{"compound": "Pb2HgSn2S5", "space_group": "#166", "method": "DFT (PBEsol)", "volume [Å³ per atom]": 24}
{"compound": "HoSnF7", "space_group": "#4", "method": "r2SCAN0", "volume [Å³ per atom]": 15}
{"compound": "HfAuNi4", "space_group": "#216", "method": "DFT (PBEsol)", "volume [Å³ per atom]": 13}
{"compound": "ordered Ga0.5Al0.5Te0.5S0.5", "space_group": "#156", "method": "r2SCAN+rVV10", "volume [Å³ per atom]": 26}
{"compound": "Nb5Cr", "space_group": "#65", "method": "r2SCAN meta-GGA", "volume [Å³ per atom]": 17}
{"compound": "ordered In0.5Ga0.5N", "space_group": "#115", "system": "biaxial ε∥ = -1%, (100) plane", "method": "GFN1-xTB (tight binding)", "volume [Å³ per atom]": 15}
{"compound": "K3InBr4", "space_group": "#139", "method": "r2SCAN meta-GGA", "volume [Å³ per atom]": 36}
{"compound": "ScAgSSe", "space_group": "#8", "system": "biaxial ε∥ = -2%, (010) plane", "method": "DFT (PBEsol)", "volume [Å³ per atom]": 19}
{"compound": "ScGa2Si", "space_group": "#123", "method": "r2SCAN meta-GGA", "volume [Å³ per atom]": 17}
{"compound": "Co47NiGa16", "space_group": "#42", "method": "r2SCAN meta-GGA", "volume [Å³ per atom]": 11}
{"compound": "ordered Ta1.5Nb1.5Pt", "space_group": "#155", "method": "DFT (PBEsol)", "volume [Å³ per atom]": 17}
{"compound": "LaYTi", "space_group": "P4/nmm", "method": "r2SCAN meta-GGA", "volume [Å³ per atom]": 29}